{"formula": "orthorhombic MgTi₂O₂(PO₄)₂", "sg": "Fdd2, No. 43", "xc": "r²SCAN", "zz component of the Mg electric-field-gradient tensor in its principal axis system [×10²¹ V/m²]": -1.51, "EFG asymmetry parameter η at the Mg site": 0.51, "magnitude of the Mg quadrupole coupling constant [MHz]": 7.26, "maximum magnesium nuclear quadrupole resonance (NQR) frequency [MHz]": 2.08, "zz component of the Ti electric-field-gradient tensor in its principal axis system [×10²¹ V/m²]": -9.69, "EFG asymmetry parameter η at the Ti site": 0.39}
{"formula": "tetragonal Ca₂Rh₃GaGe₄", "sg": "P4̄m2, No. 115", "xc": "r²SCAN", "zz component of the Ca electric-field-gradient tensor in its principal axis system [×10²¹ V/m²]": 1.41, "EFG asymmetry parameter η at the Ca site": 0.28, "magnitude of the Ca quadrupole coupling constant [MHz]": 1.39, "maximum calcium nuclear quadrupole resonance (NQR) frequency [MHz]": 0.296, "zz component of the Ga electric-field-gradient tensor in its principal axis system [×10²¹ V/m²]": -2.00, "EFG asymmetry parameter η at the Ga site": 0.00}